Simulation summary

Within r²SCAN+rVV10 with HSE06 band edges, the point defect Cl_O in Sn2O3 (#148) (in the growth that favours it most) (remark: further charges may be stable) is found to have a formation energy in the +1 charge state with the Fermi level at the valence band maximum of -0.04 eV and a formation energy in the -1 charge state with the Fermi level at the valence band maximum of 3.00 eV.
Within r²SCAN+rVV10 with HSE06 band edges, the point defect Se_i in 3R-MoSe2 (in the growth that favours it most) is found to have a formation energy in the +3 charge state with the Fermi level at the valence band maximum of 4.64 eV, a formation energy in the +2 charge state with the Fermi level at the valence band maximum of 4.13 eV, a formation energy in the +1 charge state with the Fermi level at the valence band maximum of 3.75 eV, a formation energy in the 0 charge state with the Fermi level at the valence band maximum of 3.72 eV, a formation energy in the -1 charge state with the Fermi level at the valence band maximum of 5.52 eV and a formation energy in the -2 charge state with the Fermi level at the valence band maximum of 6.72 eV.